compound; space group; method; result
Zn5CdS4Se2; P3m1, no. 156; PBEsol; "volume of the conventional unit cell 252.7 Å³; number of formula units Z 1; volume per atom 21.06 Å³"
BiCuSCl2; Cmcm, no. 63; LDA; "volume of the unit cell 407.1 Å³; number of atoms in the cell 20; volume per atom 20.35 Å³"
PdRh3Y4; P4/mmm, no. 123; rMS-RPBEl; unit cell volume (8 atoms) 164.0 Å³
YSc2InN4; I4/mmm; PET-MAD-S 1.6 (machine-learned potential); cell volume (Z = 2) 201.3 Å³
P2Te2O9; Cc, no. 9; r²SCAN; "unit cell volume 683.8 Å³; number of atoms in the cell 52"
MgSc2Cd; P4/mmm; LAK; "volume of the unit cell 92.97 Å³; number of formula units Z 1"
Zn2MgO3; P3m1, no. 156; PBEsol; "unit-cell volume (12 atoms) 141.8 Å³; volume per atom 11.81 Å³"
CuNiCo; Imm2, no. 44; PBEsol; "unit cell volume 64.16 Å³; number of atoms in the cell 6"
ZnCN2; I-42d, no. 122; r2SCAN+rVV10; "unit cell volume 409.6 Å³; number of atoms in the cell 32; volume per atom 12.80 Å³"
TiHfO4; P-4m2, no. 115; MACE-MPA-0 (machine-learned potential); "conventional cell volume 64.27 Å³; number of atoms in the cell 6"
PdNiBa2O5; C2/c, no. 15; r2SCAN+U; "cell volume 1115 Å³; number of formula units Z 8"
MoNbTi2N2; P4mm, no. 99; r2SCAN+D3(BJ); "cell volume V 72.98 Å³; number of atoms in the cell 6"
In5Zn3La2; Ibam, no. 72; r²SCAN; unit cell volume (40 atoms) 952.4 Å³
CsN3S3; R3m, no. 160; r²SCAN; "unit cell volume (hexagonal axes) 535.5 Å³; number of atoms in the cell 21"
In5BN6; R3, no. 146; PBEsol; "cell volume (hexagonal axes) 479.1 Å³; number of formula units Z 3; volume per atom 13.31 Å³"
NbTiS2; P-6m2, no. 187; r²SCAN; cell volume (4 atoms) 60.84 Å³